Simulation summary

Compound; Symmetry; Functional; Result
O2BiF6; P-1, #2; r²SCAN+rVV10; "elastic constant (C24) -1.0 GPa; elastic constant (C25) -1.8 GPa; elastic constant (C26) -0.7 GPa; elastic constant (C34) -5.4 GPa; elastic constant (C35) -4.1 GPa; elastic constant (C36) -0.2 GPa"
C5H5F5O2Zn; P-1, #2; r²SCAN+rVV10 shifted to the HSE06 gap; "onset of direct absorption at 1 per μm 4.46 eV; calculated onset above band gap 0.06 eV; onset of direct absorption at 10 per μm 4.65 eV; direct absorption at 589 nm 0.00 per μm; efficiency of an ideal solar cell 0.5 μm thick by direct absorption 0.0 %"
C24H24MnN6O8S2; P-1, #2; r²SCAN+rVV10; volume 9.1 Å³ per atom
CrSnSe3; R-3; DFT-r2SCAN; "bulk over shear modulus 2.39; longitudinal sound speed 4.17 km/s; transverse sound speed 2.16 km/s; mean sound speed 2.42 km/s; Debye temperature 251 K; minimum lattice thermal conductivity 0.57 W/(m K)"